| Formula | Space group | Method | Result |
|---|---|---|---|
| Cd(NH₃)₂Cl₂ | C2/m, no. 12 | r2SCAN+rVV10 | unit-cell volume (Z = 2) 260.5 Å³ |
| Ce₂Pt₈Zn₉ | R3̄m, no. 166 | PBE | unit-cell volume (hexagonal axes) 939.4 Å³; number of atoms in the cell 57 |